Rb2PrCl5 (space group Pnma); r2SCAN and r2SCAN+rVV10; electronic part of the relative permittivity (εel): 2.85; ε_ionic: 3.40; refractive index: 1.69; birefringence: 0.032; normal-incidence reflectivity from ε∞: 0.065; electronic polarizability volume: 21.3 Å³ per formula unit
Y3Sc2Ga3O12 (space group Ia-3d); r2SCAN shifted to the HSE06 gap; absorption threshold for vertical transitions at α = 10 μm⁻¹: 7.03 eV; coefficient of direct absorption for 589 nm light: 0.00 per μm; ideal PCE at 0.5 μm absorber thickness (direct transitions only): 0.0 %
BaGa2B2O7 (space group Cmcm); DFT (r2SCAN); VB1–VB2 splitting: 0.01 eV
Y–Zr–Si–Hf–O glass (24.7 at.% Y, 6.7 at.% Zr, 3.4 at.% Si, 2.6 at.% Hf and 62.5 at.% O); r2SCAN+rVV10 (remark: a learned potential made the glass; this method failed its lab check; its conductivities tend to be low); Allen-Feldman thermal conductivity at 100 K: 0.455 W/m-K; Allen-Feldman thermal conductivity at 150 K: 0.624 W/m-K; Allen-Feldman thermal conductivity at 200 K: 0.737 W/m-K; Allen-Feldman thermal conductivity at 250 K: 0.813 W/m-K; Allen-Feldman thermal conductivity at 400 K: 0.927 W/m-K; Allen-Feldman thermal conductivity at 500 K: 0.960 W/m-K